Simulation summary

monoclinic PrTaO₄ (praseodymium tantalum oxide) [C2/c, #15] by HSE06 hybrid DFT -> cell volume V 324.0 Å³, number of atoms in the cell 24, volume per atom 13.50 Å³
rhombohedral Ta₃NbTe₈ (tantalum niobium telluride) [R-3m, #166] by DFT-LDA -> conventional cell volume (hexagonal axes) 920.7 Å³, number of atoms in the cell 36
Ca2NiTeO6 [P21/c] by r2SCAN+U -> cell volume (20 atoms) 232.4 Å³
orthorhombic intermetallic Ti₅NbCo₆ [Immm, #71] by DFT (PBEsol) -> unit cell volume (24 atoms) 304.6 Å³